Calculated properties

DFT (r2SCAN) gives Li4Sm3Ge4 [Immm] a pressure shift rate of the highest-frequency vibrational mode of 8.0 cm-1/GPa, a Grueneisen coefficient of the highest-lying vibrational mode of 1.10, a minimum phonon Gruneisen parameter with a low-frequency cutoff of 50 cm-1 of 1.0 and a modulus of volume elasticity of 63 GPa.
DFT (r2SCAN) gives cubic Ir3V [Pm-3m] a pressure shift rate of the highest-frequency vibrational mode of 1.3 cm-1/GPa, a Grueneisen coefficient of the highest-lying vibrational mode of 2.43, a minimum phonon Gruneisen parameter with a low-frequency cutoff of 50 cm-1 of 2.43 and a modulus of volume elasticity of 348 GPa.